DFT results

With rMS-RPBEl, we obtain for FrAgS [Cmcm] a calculated Eg (direct) of 2.199 eV.
With r2SCAN meta-GGA, we obtain for BeCd2Te3 [P3m1] a calculated Eg (direct) of 1.601 eV.
Calculations on Zn3CdBe3Se7 [No. 160] (on the lattice of Be3CdZn3S7) with HSE06 hybrid DFT yield a calculated Eg (direct) of 2.637 eV.
Calculations on a (110)-oriented slab of RaTe (radium telluride) (about 13 Å thick) with HSE06 hybrid DFT yield a calculated Eg (direct) of 2.042 eV.
Calculations on Ga2B2P3Sb [No. 160] (+1.5% biaxial strain in the (0001) plane) with LAK yield a calculated Eg (direct) of 0.884 eV.
Calculations on Zn2SrO3 [No. 71] with DD-RSH-CAM yield a calculated Eg (direct) of 5.129 eV.
With HSE06+D3(BJ), we obtain for 1T-HfS2 [P-3m1] (-1.5% uniaxial strain along [11-20]) a calculated Eg (direct) of 2.728 eV.
With M06-SX, we obtain for NiMg2N2 [No. 12] (remark: doubtful) a calculated Eg (direct) of 1.070 eV.